DFT results

| compound | space group | theory | bulk modulus [GPa] |
|---|---|---|---|
| hexagonal HfCoAl | P-62m | r²SCAN | 149 |
| AgCdGaTe3 | I-42d | r2SCAN+rVV10 | 47 |
| cubic TiRuNiAl | F-43m | PET-OMat-S (machine-learned potential) | 185 |
| Mg4RuIn8Sn3As16 | I-4m2 | r2SCAN+rVV10 | 59 |
| tetragonal PrCr4Al8 | I4/mmm | r²SCAN | 95 |
| hexagonal Mg3Rh2CuIn3 | P-62m | r²SCAN | 92 |
| rhombohedral SnTaS2 | R-3m | r²SCAN | 67 |
| cubic TiAg | Pm-3m | r²SCAN | 116 |
| monoclinic SrPd2F8 | C2/m | r²SCAN | 36 |
| triclinic Sc17CrIr6O36 | P1 | r²SCAN | 197 |
| tetragonal PdPtCuSn | I-4m2 | r²SCAN | 177 |
| orthorhombic Mo2NiRh | Pmmn | r²SCAN | 272 |
| tetragonal Zr2Rh | I4/mmm | r²SCAN | 141 |
| orthorhombic Ni2PtAgCu4 | Pmm2 | SevenNet-l3i5 (machine-learned potential) | 150 |
| monoclinic molybdenum pentoxide (Mo2O5) | Pc | r2SCAN+U | 58 |
| trigonal Zr4Sn2CN | P-3m1 | r²SCAN | 143 |